Simulation summary

formula & space group & system & method & result & observed \\
\hline
KAu4Sn6 & Fddd & - & PBEsol+DMFT at 600 K with a fixed double counting & DMFT magnetic-ion character of the band-edge states (lesser of the two edge values, 0 if there is no gap or a broad band defines it) 0.00 %; electronic heat capacity coefficient by DMFT 9.0 mJ/(mol K²) & - \\
3R-TaSe2 & R3m & - & r2SCAN+rVV10 & phonon entropy S_ph(50 K) 11.1 J/(mol K); phonon entropy S_ph(200 K) 75.3 J/(mol K); phonon entropy S_ph(298 K) 102.6 J/(mol K); phonon entropy S_ph(600 K) 153.3 J/(mol K); phonon entropy S_ph(1000 K) 191.4 J/(mol K) & - \\
LiHf3Re2 & P-3m1 & - & r2SCAN, harmonic & edge wavenumber ratio ν_high/ν_low for the first gap in the r2SCAN lattice vibration spectrum (1 in the absence of a gap) 2.35; r2SCAN zero-point vibrational energy 31.6 meV/atom; phonon entropy at 298 K calculated with r2SCAN 210.6 J/(mol K) & - \\
MoMn3Pd12 & P4/mmm & - & r2SCAN meta-GGA & distance to the convex hull 8 meV/atom; cohesive energy 4.32 eV per atom; density of states at the Fermi energy 0.62 per eV per atom; Sommerfeld parameter γ from the bare DOS at E_F 23.2 mJ/(mol K²); theoretical density 10.74 g/cm3 & - \\
Sr2AgBiO6 & P21/c & - & r2SCAN meta-GGA & phonon entropy S_ph(50 K) 23 J/(mol K); phonon entropy S_ph(100 K) 72 J/(mol K); phonon entropy S_ph(200 K) 168 J/(mol K); phonon entropy S_ph(298 K) 243 J/(mol K); phonon entropy S_ph(600 K) 400 J/(mol K); phonon entropy S_ph(1000 K) 523 J/(mol K) & - \\
orthorhombic NbZn5 intermetallic & Cmmm, orthorhombic & - & r2SCAN meta-GGA & distance to the convex hull 39 meV/atom; cohesive energy 2.40 eV per atom; density of states at the Fermi energy 0.27 per eV per atom; Sommerfeld parameter γ from the bare DOS at E_F 3.78 mJ/(mol K²); theoretical density 7.92 g/cm3 & - \\
monoclinic Pd8Cu2In intermetallic & C2/m, monoclinic & - & r2SCAN meta-GGA & distance to the convex hull 12 meV/atom; cohesive energy 4.13 eV per atom; density of states at the Fermi energy 0.68 per eV per atom; Sommerfeld parameter γ from the bare DOS at E_F 17.7 mJ/(mol K²); theoretical density 11.2 g/cm3 & - \\
cubic MoN (molybdenum mononitride) & Pm-3m, cubic & - & PBEsol+DMFT & Sommerfeld parameter γ 2.204 mJ/(mol K²) & - \\
monoclinic Tl3Pb2CrSe6 (thallium lead chromium selenide) & C2/m, monoclinic & - & r2SCAN+rVV10 & distance to the convex hull 52 meV/atom; cohesive energy 3.30 eV per atom; density of states at the Fermi energy 0.34 per eV per atom; Sommerfeld parameter γ from the bare DOS at E_F 9.5 mJ/(mol K²); theoretical density 8.09 g/cm3; spin-orbit-corrected formation energy per atom -0.476 eV per atom & - \\
half-Heusler ErNiSb & F-43m, cubic & - & r2SCAN meta-GGA & phonon entropy S_ph(50 K) 10.5 J/(mol K); phonon entropy S_ph(100 K) 37.8 J/(mol K); phonon entropy S_ph(200 K) 81.0 J/(mol K); phonon entropy S_ph(298 K) 108.9 J/(mol K); phonon entropy S_ph(600 K) 160.2 J/(mol K); phonon entropy S_ph(1000 K) 198.0 J/(mol K) & - \\
monoclinic Ag3Br6I2Os & C2/m, monoclinic & - & r2SCAN+rVV10 & distance to the convex hull 7 meV/atom; cohesive energy 2.77 eV per atom; density of states at the Fermi energy 0.20 per eV per atom; Sommerfeld parameter γ from the bare DOS at E_F 5.6 mJ/(mol K²); theoretical density 6.12 g/cm3; spin-orbit-corrected formation energy per atom -0.277 eV per atom & - \\
cubic Ni3Pd5 intermetallic & Im-3m, cubic & double counting: fixed, bands: r2scan, kelvin: 600 & r2SCAN+DMFT at 600 K with a fixed double counting & DMFT magnetic-ion character of the band-edge states (lesser of the two edge values, 0 if there is no gap or a broad band defines it) 0.00 %; electronic heat capacity coefficient by DMFT 94.4 mJ/(mol K²) & - \\
orthorhombic Y3Sc5 intermetallic & Pmm2, orthorhombic & - & r2SCAN meta-GGA & distance to the convex hull 43 meV/atom; cohesive energy 4.02 eV per atom; density of states at the Fermi energy 0.93 per eV per atom; Sommerfeld parameter γ from the bare DOS at E_F 17.60 mJ/(mol K²); theoretical density 3.63 g/cm3 & - \\
orthorhombic SmPd2Ga intermetallic & Pnma, orthorhombic & - & r2SCAN meta-GGA & distance to the convex hull 0.0 meV/atom; density of states at the Fermi energy 0.48 per eV per atom; Sommerfeld parameter γ from the bare DOS at E_F 4.52 mJ/(mol K²); theoretical density 9.60 g/cm3 & - \\
orthorhombic Zr4ZnGa3 intermetallic & Pmm2, orthorhombic & - & r2SCAN meta-GGA & distance to the convex hull 28 meV/atom; cohesive energy 4.69 eV per atom; density of states at the Fermi energy 0.64 per eV per atom; Sommerfeld parameter γ from the bare DOS at E_F 12.08 mJ/(mol K²); theoretical density 6.91 g/cm3 & - \\
orthorhombic Ca2Rh3Bi4 intermetallic & Fmmm, orthorhombic & - & r2SCAN meta-GGA & distance to the convex hull 85 meV/atom; cohesive energy 3.74 eV per atom; density of states at the Fermi energy 0.39 per eV per atom; Sommerfeld parameter γ from the bare DOS at E_F 8.19 mJ/(mol K²); theoretical density 9.22 g/cm3; spin-orbit-corrected formation energy per atom -0.417 eV per atom & - \\
K3MoTe4 & I-43m & - & PBEsol+DMFT & Sommerfeld parameter γ 25.568 mJ/(mol K²) & - \\
NiAu2 & - & (001) film, about 13 Å thick, with Cu for the outermost Au & PBEsol+DMFT & Sommerfeld parameter γ 10.740 mJ/(mol K²) & - \\
CaMgCu & P-62m & - & r2SCAN meta-GGA & distance to the convex hull 28 meV/atom; cohesive energy 2.66 eV per atom; density of states at the Fermi energy 0.53 per eV per atom; Sommerfeld parameter γ from the bare DOS at E_F 3.75 mJ/(mol K²); theoretical density 3.13 g/cm3 & - \\
orthorhombic Pd5Al3 intermetallic & Pbam, orthorhombic & - & r2SCAN meta-GGA & distance to the convex hull 0.0 meV/atom; cohesive energy 4.76 eV per atom; density of states at the Fermi energy 0.35 per eV per atom; Sommerfeld parameter γ from the bare DOS at E_F 6.64 mJ/(mol K²); theoretical density 8.91 g/cm3 & density = 9.073 g/cm³ (X-ray) \\
tetragonal CrFePt6 intermetallic & P4/mmm, tetragonal & - & r2SCAN meta-GGA & distance to the convex hull 0.0 meV/atom; cohesive energy 5.60 eV per atom; density of states at the Fermi energy 1.07 per eV per atom; Sommerfeld parameter γ from the bare DOS at E_F 20.24 mJ/(mol K²); theoretical density 17.98 g/cm3; spin-orbit-corrected formation energy per atom -0.301 eV per atom & - \\
orthorhombic AgBaSTe2Y & Cmcm, orthorhombic & - & r2SCAN+rVV10 & phonon entropy S_ph(50 K) 42.6 J/(mol K); phonon entropy S_ph(100 K) 108.6 J/(mol K); phonon entropy S_ph(200 K) 198.6 J/(mol K); phonon entropy S_ph(298 K) 255.0 J/(mol K); phonon entropy S_ph(600 K) 358.2 J/(mol K); phonon entropy S_ph(1000 K) 434.4 J/(mol K) & - \\
WMo & Cmme & - & DFT (PBEsol) & frequency of the lowest Γ-point optical mode (negative values denote imaginary frequencies) 104.4 cm^-1; linear CTE α_avg (300 K) 4.740 ppm/K; Grüneisen constant γ at 300 K 1.693; heat capacity at 300 K under constant pressure 47.90 J/(mol K); S_298.15 61.52 J/(mol K) & - \\
monoclinic Sc3Hf4N8 (scandium hafnium nitride) & C2/m, monoclinic & - & r2SCAN meta-GGA & distance to the convex hull 79 meV/atom; cohesive energy 7.02 eV per atom; density of states at the Fermi energy 0.11 per eV per atom; Sommerfeld parameter γ from the bare DOS at E_F 3.8 mJ/(mol K²); theoretical density 8.77 g/cm3; spin-orbit-corrected formation energy per atom -1.958 eV per atom & - \\
tetragonal CaRuCoAs2 (calcium ruthenium cobalt arsenide) & I-4m2, tetragonal & (100) surface plane, film thickness 4.0 Å & PBEsol+DMFT & Sommerfeld parameter γ 18.685 mJ/(mol K²) & - \\
hexagonal Ca6GaN5 (calcium gallium nitride) & P63/mcm, hexagonal & - & r2SCAN meta-GGA & C_V at 50 K 37 J/(mol K); C_V at 100 K 116 J/(mol K); C_V at 200 K 211 J/(mol K); C_V at 298 K 250 J/(mol K); C_V at 600 K 284 J/(mol K); C_V at 1000 K 294 J/(mol K) & - \\
trigonal EuZn2P2 (europium zinc phosphide) & P-3m1, trigonal & - & r2SCAN meta-GGA & distance to the convex hull 0.0 meV/atom; cohesive energy 3.24 eV per atom; density of states at the Fermi energy 0.13 per eV per atom; Sommerfeld parameter γ from the bare DOS at E_F 1.60 mJ/(mol K²); theoretical density 5.82 g/cm3 & - \\
orthorhombic CrB (chromium monoboride) & Cmcm, orthorhombic & - & r2SCAN meta-GGA & frequency of the lowest Γ-point optical mode (negative values denote imaginary frequencies) 284.1 cm^-1; linear CTE α_avg (300 K) 5.440 ppm/K; Grüneisen constant γ at 300 K 1.545; heat capacity at 300 K under constant pressure 34.28 J/(mol K); S_298.15 25.94 J/(mol K) & linear thermal expansion coefficient = 12.3 10⁻⁶/K (CrB type), heat capacity = 35.8 J/(mol K) (298.15 K), standard entropy = 29 J/(mol K) (orthorhombic, 298 K) \\
tetragonal Sc2NiRh5B2 (scandium nickel rhodium boride) & P4/mbm, tetragonal & - & r2SCAN meta-GGA & distance to the convex hull 24 meV/atom; cohesive energy 5.98 eV per atom; density of states at the Fermi energy 0.47 per eV per atom; Sommerfeld parameter γ from the bare DOS at E_F 11.2 mJ/(mol K²); theoretical density 8.81 g/cm3 & - \\
monoclinic MgBeSe2 (magnesium beryllium selenide) & Cm, monoclinic & - & DFT (PBEsol) & frequency of the lowest Γ-point optical mode (negative values denote imaginary frequencies) 55.34 cm^-1; average ε_∞ 5.517; linear CTE α_avg (300 K) 5.858 ppm/K; Grüneisen constant γ at 300 K 0.628; heat capacity at 300 K under constant pressure 86.80 J/(mol K); S_298.15 112.68 J/(mol K) & - \\
hexagonal BiN2SZr4 & P-6m2, hexagonal & - & r2SCAN meta-GGA & distance to the convex hull 118 meV/atom; cohesive energy 6.14 eV per atom; density of states at the Fermi energy 0.44 per eV per atom; Sommerfeld parameter γ from the bare DOS at E_F 8.32 mJ/(mol K²); theoretical density 7.95 g/cm3; spin-orbit-corrected formation energy per atom -1.435 eV per atom & - \\
tetragonal ordered Cd0.5Zn0.5O & P-4m2, tetragonal & - & r2SCAN meta-GGA & C_V at 50 K 11.2 J/(mol K); C_V at 100 K 20.8 J/(mol K); C_V at 200 K 34.4 J/(mol K); C_V at 298 K 41.2 J/(mol K); C_V at 600 K 47.4 J/(mol K); C_V at 1000 K 49.0 J/(mol K) & - \\